Computed values

When Mg3 Ti5 in Cmmm, no. 65 is calculated with r²SCAN, the volume of the conventional unit cell (16 atoms) is 295.5 Å³.
When Be5 H12 K2 in P4̄, no. 81 is calculated with r²SCAN, the volume of the conventional unit cell is 221.3 Å³ and the number of atoms in the cell is 19.
When Cd2 Pb1 S3 in P3m1, no. 156 is calculated with MS0, the volume of the conventional unit cell (6 atoms) is 171.4 Å³.
We ran r²SCAN on MgAu2 in I4/mmm and found that its volume of the conventional unit cell is 105.5 Å³ and its number of atoms in the cell is 6.
We ran PET-OMAD-S (machine-learned potential) on As1 Bi1 Lu1 Y1 in R3m, no. 160 and found that its volume of the conventional unit cell (hexagonal axes, Z = 3) is 315.5 Å³ and its volume per atom is 26.29 Å³.
We ran PET-OMAD-S+D3(BJ) (machine-learned potential) on As1 I1 Pb1 Sr1 in Pmm2, no. 25 and found that its volume of the conventional unit cell is 172.6 Å³ and its number of formula units Z is 1.
We ran r²SCAN on Be1 Ca2 Pd1 Pt2 in C2/m, no. 12 and found that its volume of the conventional unit cell (12 atoms) is 207.4 Å³.
When Cu1 Mg3 Pd1 Y3 Zn1 in P6̄, no. 174 is calculated with r²SCAN, the volume of the conventional unit cell is 197.1 Å³ and the number of formula units Z is 1.
When antiperovskite Ca₃BiN is calculated with r2SCAN+rVV10, the volume of the conventional unit cell (5 atoms) is 115.2 Å³ and the volume per atom is 23.04 Å³.
We ran r²SCAN on Cr3 Ga2 Mn1 in P4mm, no. 99 and found that its volume of the conventional unit cell is 83.64 Å³ and its number of formula units Z is 1.
We ran HSE on Be1 O4 Rh2 in Pnma, no. 62 and found that its volume of the conventional unit cell (Z = 4) is 276.9 Å³.
When scheelite-type BaWO4 in I41/a is calculated with SCAN, the volume of the conventional unit cell (24 atoms) is 400.6 Å³.
We ran r2SCAN+rVV10 on Ni3CoTe8 in P-3m1 and found that its volume of the conventional unit cell is 270.6 Å³ and its number of atoms in the cell is 12.
When Bi3 Cu1 Zr5 in P6₃/mcm, no. 193 is calculated with r2SCAN+rVV10, the volume of the conventional unit cell is 390.6 Å³ and the number of atoms in the cell is 18.
When Cu1 F6 K2 W1 in Fm3̄m, no. 225 is calculated with CHGNet 0.3.0 (machine-learned potential), the volume of the conventional unit cell (40 atoms) is 650.5 Å³.
When BiCu3O2(SeO3)2Cl in Pmmn is calculated with r2SCAN+U+rVV10, the volume of the conventional unit cell is 437.1 Å³ and the number of atoms in the cell is 30.
When Ta2 Ti1 W3 in P2/m, no. 10 is calculated with PET-MAD-S 1.6 (machine-learned potential), the volume of the conventional unit cell (6 atoms) is 99.69 Å³.
We ran r²SCAN on As1 Nb1 O5 in P2₁2₁2₁, no. 19 and found that its volume of the conventional unit cell is 426.2 Å³ and its number of formula units Z is 4.
We ran EAM (force field) on Al2 Co1 in Fm3̄m, no. 225 and found that its volume of the conventional unit cell is 178.2 Å³ and its number of atoms in the cell is 12.
We ran LDA on Al2 Ba1 Se2 Te2 in Cccm, no. 66 and found that its volume of the conventional unit cell (Z = 4) is 846.3 Å³.
We ran PET-MAD-S 1.6 (machine-learned potential) on C14 Laves phase KAu2 in P63/mmc and found that its volume of the conventional unit cell is 274.6 Å³ and its number of atoms in the cell is 12.
When Fe1 O8 P2 Tl1 in I4̄m2, no. 119 is calculated with r2SCAN+U, the volume of the conventional unit cell is 262.3 Å³, the number of formula units Z is 2 and the volume per atom is 10.93 Å³.
When Al1 La1 S2 in Pm, no. 6 is calculated with BEEF-vdW, the volume of the conventional unit cell (Z = 1) is 90.70 Å³.
When Br3 Cl2 Nb1 Rb2 Se1 in Fmm2, no. 42 is calculated with r2SCAN+D3(BJ)-ATM, the volume of the conventional unit cell is 1109 Å³ and the number of atoms in the cell is 36.